Computed values

With r2SCAN+rVV10, we obtain for C9H13NO10 (P-1) an occupation n_2p per N atom of 3.5 and an occupied N 2p band centre relative to the VBM of -6.56 eV. With r2SCAN+rVV10, we obtain for C22H16N2O12 (P-1) an occupation n_2p per C atom of 2.5, an occupied C 2p band centre relative to the VBM of -5.08 eV, an occupation n_1s per H atom of 0.6, an occupied H 1s band centre relative to the VBM of -6.40 eV, an occupation n_2p per O atom of 4.7 and an occupied O 2p band centre relative to the VBM of -3.07 eV. Calculations on Rb2ZrCl4F2 (C2/m) with r2SCAN+rVV10 yield an occupation n_2p per F atom of 5.6 and an occupied F 2p band centre relative to the VBM of -2.88 eV. With r2SCAN+U, we obtain for MnSnF6 (R-3) an occupation n_3d per Mn atom of 5.1, an occupied Mn 3d band centre relative to the VBM of -1.51 eV, an occupation n_5s per Sn atom of 0.5, an occupied Sn 5s band centre relative to the VBM of -8.21 eV, an occupation n_5p per Sn atom of 0.6 and an occupied Sn 5p band centre relative to the VBM of -5.76 eV. Calculations on Ca2Pt4GeSb3 (P-4m2) with DFT (r2SCAN) yield an occupation n_5d per Pt atom of 9.2, an EF-referenced center of mass of the occupied Pt 5d partial DOS of -3.73 eV, an occupation n_4s per Ge atom of 1.6, an EF-referenced center of mass of the occupied Ge 4s partial DOS of -8.54 eV, an occupation n_4p per Ge atom of 2.9 and an EF-referenced center of mass of the occupied Ge 4p partial DOS of -3.64 eV. With r2SCAN+rVV10, we obtain for RbCdRhCl6 (P312) an occupation n_4p per Rb atom of 6.0, an occupied Rb 4p band centre relative to the VBM of -9.39 eV, an occupation n_4d per Cd atom of 10, an occupied Cd 4d band centre relative to the VBM of -7.13 eV, an occupation n_4d per Rh atom of 7.6 and an occupied Rh 4d band centre relative to the VBM of -1.93 eV. With r2SCAN+rVV10, we obtain for PtPSe4 (C2/m) an occupation n_5d per Pt atom of 8.4, an EF-referenced center of mass of the occupied Pt 5d partial DOS of -4.69 eV, an occupation n_3p per P atom of 2.9, an occupation n_4p per Se atom of 4.2 and an EF-referenced center of mass of the occupied Se 4p partial DOS of -3.78 eV. With DFT (r2SCAN), we obtain for InAlS3 (P6_1) an occupation n_5s per In atom of 0.9, an occupied In 5s band centre relative to the VBM of -5.50 eV, an occupation n_5p per In atom of 1.5, an occupation n_3p per Al atom of 1.6, an occupation n_3p per S atom of 4.7 and an occupied S 3p band centre relative to the VBM of -1.92 eV. With DFT (r2SCAN), we obtain for Ca2RuPtSn4 (Amm2) an occupation n_4d per Ru atom of 7.7, an EF-referenced center of mass of the occupied Ru 4d partial DOS of -1.90 eV, an occupation n_5d per Pt atom of 9.1, an EF-referenced center of mass of the occupied Pt 5d partial DOS of -3.76 eV, an occupation n_5s per Sn atom of 1.5 and an EF-referenced center of mass of the occupied Sn 5s partial DOS of -7.67 eV. Calculations on LaCo2BP (I4mm) with DFT (r2SCAN) yield an occupation n_2p per B atom of 2.5, an EF-referenced center of mass of the occupied B 2p partial DOS of -3.53 eV, an occupation n_3p per P atom of 3.6 and an EF-referenced center of mass of the occupied P 3p partial DOS of -4.55 eV. With DFT (r2SCAN), we obtain for Sr2CuSi3 (Fmmm) an occupation n_3d per Cu atom of 9.8, an EF-referenced center of mass of the occupied Cu 3d partial DOS of -3.34 eV, an occupation n_3p per Si atom of 3.5 and an EF-referenced center of mass of the occupied Si 3p partial DOS of -2.73 eV. Calculations on La5GaSn2 (I4/mcm) with DFT (r2SCAN) yield an occupation n_4p per Ga atom of 2.1, an EF-referenced center of mass of the occupied Ga 4p partial DOS of -1.12 eV, an occupation n_5s per Sn atom of 1.4, an EF-referenced center of mass of the occupied Sn 5s partial DOS of -6.97 eV, an occupation n_5p per Sn atom of 3.0 and an EF-referenced center of mass of the occupied Sn 5p partial DOS of -1.65 eV.